formula; symmetry; theory; result
Gd2CH2; P-3m1; r2SCAN; volume of the conventional unit cell (Z = 1) 72.85 Å³
Fe; Fm-3m; PBEsol; "volume of the conventional unit cell 39.53 Å³; number of atoms in the cell 4"
Mn2Se3; #167; r2SCAN; unit cell volume (hexagonal axes, Z = 6) 633.3 Å³
AlB3As4; #44; r2SCAN+D3(BJ); unit cell volume (Z = 4) 503.1 Å³
pyrochlore La2Ti2O7; -; r2SCAN; "cell volume (Z = 8) 1133 Å³; volume per atom 12.88 Å³"
Lu2MgSe4; #10; r2SCAN+rVV10; cell volume (Z = 1) 171.6 Å³
NaBeAlTe3; Cc; r2SCAN+rVV10; "unit cell volume 707.8 Å³; number of formula units Z 4"
CaCu5-type SrCu5; -; r2SCAN; "volume of the conventional unit cell 94.02 Å³; number of atoms in the cell 6; volume per atom 15.67 Å³"
Ta3FeRu2; P4/mmm; r2SCAN; cell volume V (Z = 1) 91.98 Å³
B2 AlRu; -; PBE; "cell volume V (2 atoms) 27.21 Å³; volume per atom 13.60 Å³"
Ti3Pt5; #123; PBEsol; "volume of the unit cell 122.7 Å³; number of atoms in the cell 8"
TiS; P63/mmc; HISS; unit cell volume (4 atoms) 57.14 Å³
body-centered cubic Rb; -; PBEsol; "unit-cell volume 172.8 Å³; number of atoms in the cell 2"
Sc2GaAl; #123; r2SCAN; cell volume (4 atoms) 75.60 Å³
Sc2Zr2FeRuCo2; #107; HISS; "conventional cell volume (16 atoms) 253.0 Å³; volume per atom 15.81 Å³"
Mn2Al3Si3O11(OH)3; P21/m; BEEF-vdW; "cell volume (50 atoms) 473.5 Å³; volume per atom 9.470 Å³"
Na2Ni3Se4; #71; r2SCAN; "conventional cell volume 342.9 Å³; number of atoms in the cell 18"
PbZrO3; P4mm; PBE; cell volume V (5 atoms) 74.95 Å³
Na2Y14IrO14I14Br5; #2; r2SCAN; "conventional cell volume 1300 Å³; number of formula units Z 1"
RhGaAl2; #136; r2SCAN; "volume of the conventional unit cell (16 atoms) 271.7 Å³; volume per atom 16.98 Å³"
MgHfF6; #225; r2SCAN; "unit-cell volume 503.0 Å³; number of atoms in the cell 32"
Co2BeSi; #225; r2SCAN; "volume of the unit cell (16 atoms) 150.2 Å³; volume per atom 9.390 Å³"
L11 PtCu; -; PBE; "cell volume V (hexagonal axes) 83.87 Å³; number of formula units Z 3"
Zn5HgS6; P1; r2SCAN+D3(BJ); "cell volume 219.5 Å³; number of formula units Z 1"